Simulation summary

At the DFT (PBE) level, NaH (space group P6$_{3}$/mmc) shows a total magnetic moment of 0.00 μB per formula unit. At the r2SCAN+rVV10 level, Zr2CoCuSn2 (space group P3m1) shows a net moment of 0.00 μB/formula unit.